Simulation summary

Compound, Space group, Case, Functional, Result
W7MoSe16, P-6m2, interstitial W, r2SCAN+rVV10 with HSE06 band edges, (-2/-1) thermodynamic transition level above the valence band edge 1.22 eV; (-2/-1) thermodynamic transition level below the conduction band edge 0.26 eV
CaY2O4, Fd-3m, -, "r2SCAN+rVV10, averaged at 300 K", mean hole effective mass mh* 1.98 m₀
C4H14Cl2N2, P21/c, -, r2SCAN+rVV10 shifted to the HSE06 gap, refractive index at 589 nm for light polarized at 20° to a 1.62; refractive index along the b axis at 589 nm 1.63; n(589 nm) at 17° from c 1.64
IrSb2, P21/c, "(100) surface, ending in Sb over Ir, from the bulk band edges", r2SCAN meta-GGA, E_vac − E_VBM 4.76 eV